Computed values

Calculations on a tetragonal BaHI(001)/cubic In2O3(100) stack with r2SCAN+rVV10 yield a work of separation W_sep of 0.651 J/m2, a minimum interfacial distance of 2.50 angstrom and an interface dipole potential of -0.511 eV.

Calculations on BiTlKF6 (Pmmm) with G0W0@HSE06 yield a minimum direct G0W0 band gap (HSE06 starting point) of 5.27 eV and a smallest vertical gap relative to the band gap Eg, both from HSE06-based G₀W₀ of 0.47 eV.

Calculations on Al2CuPt3 (P3m1) with PET-MAD-S 1.6 (machine-learned potential) yield a lowest optical phonon frequency at Γ (imaginary shown as negative) of 45.14 1/cm.

With r2SCAN+rVV10, we obtain for C22H20CuN4O6 (P-1) a depth of the other spin channel's band edge below the valence band maximum of 0.71 eV and an onset of opposite-spin states above the bottom of the conduction band of 0.02 eV.

With r2SCAN, we obtain for ordered Si0.5Ge0.125Sn0.375 (P2) a formation enthalpy of 0.1 eV/atom.

With r2SCAN, we obtain for Ta2IrPd (P4/mmm) a PDOS(EF) of tantalum 5d orbitals per eV per atom of Ta of 0.92, a PDOS(EF) of iridium 5d orbitals per eV per atom of Ir of 0.33 and a PDOS(EF) of palladium 4d orbitals per eV per atom of Pd of 0.20.

Calculations on Hf2ZrS4Te2 (P3m1) (at 4 GPa) with rVV10 yield a lowest optical phonon frequency at Γ (imaginary shown as negative) of 28.01 1/cm.

Calculations on Fr2SnN6H12 (P-3) with r2SCAN yield an energy above the ground-state hull of 0.0 meV/atom, a mass per unit volume of 4.33 g/cm3 and a ΔEf with SOC of -0.342 eV/atom.

Calculations on BeCdSe2 (Pmc21) with r2SCAN yield a K/G of 2.28, a speed of longitudinal sound waves of 4.37 km/s, a sound velocity vT (shear mode) of 2.30 km/s, an average sound velocity of 2.57 km/s, a Debye temperature of 272 K and a κL,min of 0.63 W/m-K.

Calculations on hole transport in tetragonal yttrium niobate (I41/a) with r2SCAN+SOC yield a thermoelectric power at 600 K and a carrier density of 1e+18 cm⁻³ of 812 μV/K, a thermoelectric power at 600 K and a carrier density of 1e+19 cm⁻³ of 613 μV/K, a thermoelectric power at 600 K and a carrier density of 1e+20 cm⁻³ of 415 μV/K and a thermoelectric power at 600 K and a carrier density of 1e+21 cm⁻³ of 219 μV/K.

With r2SCAN, we obtain for Ti7SiN8 (Fm-3m) a real part of the dielectric function at 633 nm of -9.8 and an ε″(633 nm) of 6.6.

Calculations on Ti5ZnSb3 (P63/mcm) with r2SCAN yield a modulus of rigidity (G) of 79.3 GPa, an elastic modulus of 196 GPa, a Poisson coefficient of 0.24, a mass per unit volume of 6.99 g/cm3, a bulk modulus of 125 GPa and an elastic anisotropy index Aᵁ of 0.07.

With r2SCAN, we obtain for Rh3LaSiB (Cmcm) a mean atoms-in-molecules (AIM) charge on La of 1.60 e, a mean atoms-in-molecules (AIM) charge on Rh of -0.77 e, a mean atoms-in-molecules (AIM) charge on Si of 0.63 e and a mean atoms-in-molecules (AIM) charge on B of 0.10 e.

With r2SCAN, we obtain for InSr3Ba (P21/c) a Ba 5p electron count per atom (filled states) of 6.0, a centroid of the occupied Ba 5p PDOS (EF = 0) of -14.48 eV, an In 5s electron count per atom (filled states) of 1.7, a centroid of the occupied In 5s PDOS (EF = 0) of -4.96 eV, an In 5p electron count per atom (filled states) of 3.8 and a centroid of the occupied In 5p PDOS (EF = 0) of -0.77 eV.

Calculations on C18H10Cl2N2O (P-1) with r2SCAN+rVV10 yield an energy above the ground-state hull of 393 meV/atom, a cohesion energy of 5.33 eV/atom and a mass per unit volume of 1.52 g/cm3.

With HSEsol, we obtain for BaAuAs (P63/mmc) a formation enthalpy of -1.0 eV/atom.

Calculations on hole transport in layered perovskite potassium tetrafluorozincate with r2SCAN+SOC yield a maximum power factor per unit relaxation time (PF/τ) at 300 K of 8.3 ×10¹⁰ W/(m K² s), a maximum power factor per unit relaxation time (PF/τ) at 600 K of 25 ×10¹⁰ W/(m K² s) and a maximum power factor per unit relaxation time (PF/τ) at 900 K of 44 ×10¹⁰ W/(m K² s).

Calculations on ordered YAs0.25P0.75 (Cmmm) with r2SCAN yield an average Bader volume per Y atom of 15.2 Å3, an average Bader volume per As atom of 32.6 Å3 and an average Bader volume per P atom of 31.3 Å3.

Calculations on AgPt6Pd (Amm2) with r2SCAN yield a zz component of the Pd electric-field-gradient tensor in its principal axis system of -3.39 ×10²¹ V/m², an EFG asymmetry parameter η at the Pd site of 0.87, a magnitude of e²qQ/h at the Pd site of 54.1 MHz, a highest Pd NQR frequency of 14.6 MHz, a zz component of the Ag electric-field-gradient tensor in its principal axis system of 2.65 ×10²¹ V/m² and an EFG asymmetry parameter η at the Ag site of 0.04.

Calculations on InScN (R-3m) with rMS-RPBEl (remark: doubtful: it includes the strain energy of another functional's geometry) yield a formation enthalpy of -0.8 eV/atom.

Calculations on CaY2HfO6 (R3) with r2SCAN yield a maximum Pockels coefficient r_max of 1.63 pm/V, a largest product of the cubed refractive index and the Pockels coefficient of 12.4 pm/V and a max. EO figure of merit n³r/εr (εr parallel to the field) of 0.86 pm/V.

With r2SCAN, we obtain for AlAg4Y5 (P4/mmm) (remark: metallic, and in good metals electrons carry most of the heat) a K/G of 2.21, a speed of longitudinal sound waves of 4.25 km/s, a sound velocity vT (shear mode) of 2.26 km/s, an average sound velocity of 2.52 km/s, a Debye temperature of 261 K and a κL,min of 0.59 W/m-K.

Calculations on the (0001) surface of Cr2N (P-31m) (ending in 2 Cr over Cr) with r2SCAN yield a work function of 5.1 eV. Experiment gives Cr2N (P-31m) a work function of 3.45 eV (film, 298 K, ion-plasma coating on steel, glow-discharge cleaned, contact potential difference).

With r2SCAN, we obtain for Pt4Co3Mo (I4/mmm) (remark: doubtful: two programs disagree under PBEsol) a magnetization M of 0.9 μ_B/atom.

Calculations on Pa4Li3KO12 (Im-3) with r2SCAN yield an EFG asymmetry parameter η at the Pa site of 0.00, a zz component of the O electric-field-gradient tensor in its principal axis system of -0.44 ×10²¹ V/m², an EFG asymmetry parameter η at the O site of 0.18, a magnitude of e²qQ/h at the O site of 0.270 MHz and a highest O NQR frequency of 0.081 MHz.

Calculations on SbO5P (Fddd) with r2SCAN yield a density of states effective mass for electrons of 0.48 m0, an effective density of states in the conduction band at 300 K of 8.3e+18 cm^-3, an energy of the next conduction band above the lowest one of 1.59 eV, a hole effective mass of 5.3 m0, a DOS effective mass m*_DOS (holes) of 5.3 m0 and a Nv at 300 K of 3.1e+20 cm^-3.

With r2SCAN, we obtain for Pd6B (Fddd) a worst-axis ρ0λ of 11.9 ×10⁻¹⁶ Ω m².

With r2SCAN+rVV10, we obtain for Ga3In2As3S3 (Pmm2) (temp. 300 K) a cubic force at classical thermal amplitudes (% of harmonic) of 18, a percentage contribution of four-phonon processes to the scattering of heat-carrying phonons of 28 and a percentage of lattice thermal conductivity from wave-like tunnelling of 2.

Calculations on TaTi2Mg3N6 (C2/m) with r2SCAN yield a calculated Eg of 0.0 eV.

With r2SCAN, we obtain for Y5Ge2Sb (I4/mcm) an electron count per formula unit in the interstitial region of 0.32.

With r2SCAN, we obtain for CaNaAt3 (R3c) a mass per unit volume of 5.37 g/cm3 and an energy above the convex hull of competing phases of 38 meV/atom.

With r2SCAN, we obtain for Zr5CoPt2 (Pbam) an average Bader volume per Zr atom of 15.7 Å3, an average Bader volume per Co atom of 21.9 Å3 and an average Bader volume per Pt atom of 28.9 Å3.